Computed values

Crystal	Space group	Theory	Result
LiErO2	P21/c	r2SCAN meta-GGA	vibrational entropy S_vib at T = 50 K 5.2 J/(mol K); vibrational entropy S_vib at T = 100 K 19.6 J/(mol K); vibrational entropy S_vib at T = 200 K 52.4 J/(mol K); vibrational entropy S_vib at T = 298 K 80.8 J/(mol K); vibrational entropy S_vib at T = 600 K 142.0 J/(mol K); vibrational entropy S_vib at T = 1000 K 190.8 J/(mol K)
SnLaO	P4/nmm	r2SCAN, harmonic	upper edge divided by lower edge of the lowest-frequency gap in the r2SCAN phonon spectrum (set to 1 without a gap) 1.33; ZPVE (r²SCAN) 35.5 meV/atom; r2SCAN vibrational entropy at 298 K 105.9 J/(mol K)